Computed values

* MgZn4S5 (P3m1): QSGW minimum direct band gap (QSGW) 4.48 eV